According to r2SCAN meta-GGA, Sc$_{2}$RuPt intermetallic [P4/mmm] has an electric field gradient V$_{zz}$ at Sc of 1.08 ×10²¹ V/m², a scandium electric field gradient (EFG) asymmetry parameter of 0.54, a magnitude of the Sc quadrupole coupling constant of 5.75 MHz, a highest zero-field quadrupole resonance frequency of the Sc nuclei of 1.19 MHz, an electric field gradient V$_{zz}$ at Ru of -3.91 ×10²¹ V/m² and a ruthenium electric field gradient (EFG) asymmetry parameter of 0.00.